First-principles data

SrNi2F6 in P-31m, (11-20) surface, ending in 2 F over F, from the bulk band edges; r2SCAN+U; E_vac − E_VBM 7.93 eV
orthorhombic In1 Sc1 Te3 in Cmc21, no. 36, at 300 K; r2SCAN+rVV10; upper cut-off frequency enclosing 50% of the integrated spectral thermal conductivity κ(ω) for 100 nm grains 38 cm⁻¹; upper cut-off frequency enclosing 90% of the integrated spectral thermal conductivity κ(ω) for 100 nm grains 78 cm⁻¹